DFT results

Task: estimate the optPBE-vdW result for BNT (NaBiTi2O6) in C2/c.
Answer: energy of formation -2.6 eV per atom

Q: What does hybrid DFT (HSE06) give for Ba3GeI2 in C2/m?
A: The energy of formation is -1.4 eV per atom.

Task: estimate the r2SCAN+rVV10 result for In3AsSe3 in Pmn21.
Answer: energy of formation -0.6 eV per atom

Q: What does DFT (r2SCAN) give for NbIrB3 in Cmcm?
A: The energy of formation is -0.5 eV per atom.

Q: What does PET-MAD-S 1.6 (machine-learned potential) give for K4CdBi2 in R-3m?
A: The energy of formation is -0.5 eV per atom.

Task: estimate the DFT (r2SCAN) result for Mg13In16 in I-43m.
Answer: energy of formation -0.1 eV per atom

Q: What does r2SCAN+rVV10 give for Rb6Au2ICl3 in C2/m?
A: The energy of formation is -1.5 eV per atom.

Task: estimate the r2SCAN+rVV10 result for Rb3SbAt in C2/m.
Answer: energy of formation -0.9 eV per atom

Q: What does WC give for BaSr2Mg in P4mm (remark: doubtful: it includes the strain energy of another functional's geometry)?
A: The energy of formation is 0.0 eV per atom.

Q: What does r2SCAN+U give for iron(III) titanate (Fe2TiO5) in Cmc21?
A: The energy of formation is -2.3 eV per atom.
In experiments on Fe2TiO5 (pseudobrookite, Cmcm), the formation enthalpy is -1753.5 kJ/mol (298 K).

Q: What does OFR2 give for InSb2 in P-3m1?
A: The energy of formation is 0.0 eV per atom.

Task: estimate the SevenNet-0 (machine-learned potential) result for Ba3Sc2Cu2O5Te2 in I4/mmm.
Answer: energy of formation -2.3 eV per atom

Task: estimate the r2SCAN+rVV10 result for K2Cu2PdCl6 in C2/m.
Answer: energy of formation -1.3 eV per atom

Task: estimate the r2SCAN+rVV10 result for CaY2Sb2 in P4/mbm.
Answer: energy of formation -1.1 eV per atom

Task: estimate the DFT (r2SCAN) result for Ca2Pd2Sn3 in C2/m.
Answer: energy of formation -0.7 eV per atom

Task: estimate the HSEsol result for BaBi2O4 in C2/m.
Answer: energy of formation -1.7 eV per atom